First-principles data

When CaF2 (Fm-3m) is measured, the thermal conductivity is 10 W/(m K) (cubic). When CaF2 (space group Fm-3m) is calculated with PET-OMat-S (machine-learned potential), the mean κ_lat (T = 300 K) is 6.834 W/(m·K) and the Tr(κL)/3 at 300 K with zero isotopic mass variance is 6.859 W/(m·K). When TiNiSi (space group F-43m) is calculated with PET-OMat-S (machine-learned potential) (remark: doubtful), the mean κ_lat (T = 300 K) is 30.93 W/(m·K) and the Tr(κL)/3 at 300 K with zero isotopic mass variance is 35.23 W/(m·K). When Al2BP3 (space group I-4m2, tetragonal) (uniaxial strain ∥ [100]: +1%) is calculated with PET-OMat-S (machine-learned potential), the mean κ_lat (T = 300 K) is 43.59 W/(m·K), the phonon thermal conductivity κph in the plane normal to c at 300 K is 47.62 W/(m·K) and the Tr(κL)/3 at 300 K with zero isotopic mass variance is 43.92 W/(m·K). We ran PET-OMat-S (machine-learned potential) on LiBSiO4 (space group I-4, tetragonal) and found that its mean κ_lat (T = 300 K) is 20.99 W/(m·K), its phonon thermal conductivity κph in the plane normal to c at 300 K is 21.22 W/(m·K), its κL along the c axis at 300 K is 20.54 W/(m·K) and its Tr(κL)/3 at 300 K with zero isotopic mass variance is 21.40 W/(m·K).